DFT results

According to r2SCAN+rVV10, shandite Rh3Sn2S2 (space group R-3m, #166) has an atomic volume of 17.5 Å³ per atom.
At the PET-OMat-S (machine-learned potential) level, InAl3Sb4 (space group P-43m, #215) shows an atomic volume of 31.7 Å³ per atom.
At the r2SCAN level, Ac5HgCI (space group I4mm) shows an atomic volume of 36.0 Å³ per atom.
At the r2SCAN level, Fe4Co (space group Fmmm, #69) shows an atomic volume of 11.5 Å³ per atom.
According to HSE06, Hg3STe2 (space group Imm2, #44) has an atomic volume of 32.0 Å³ per atom.
At the r2SCAN level, Nb2Co3Cu (space group R-3m, #166) (remark: doubtful: the cells may be in different spin or electronic states, so their differences needn't come from the stated change) shows an atomic volume of 12.7 Å³ per atom.
At the PET-OMat-S (machine-learned potential) level, Au3Mg4 (space group I4/mmm) (+1.2% biaxial strain in the (110) plane) shows an atomic volume of 19.3 Å³ per atom.
According to r2SCAN+rVV10, KTlAgBr6 (space group C2) has an atomic volume of 33.3 Å³ per atom.
According to PET-OMAD-S (machine-learned potential), BaRu2BGe2 (space group P4/mmm, #123) has an atomic volume of 17.6 Å³ per atom.
According to r2SCAN, Mn5Ni8Sn3 (space group R-3m, #166) has an atomic volume of 13.4 Å³ per atom.
According to vdW-DF-cx, Mo2Al (space group P63/mmc, #194) has an atomic volume of 15.1 Å³ per atom.
At the BEEF-vdW level, Fe6GaAl5 (space group Cmmm, #65) (FM state) shows an atomic volume of 12.0 Å³ per atom.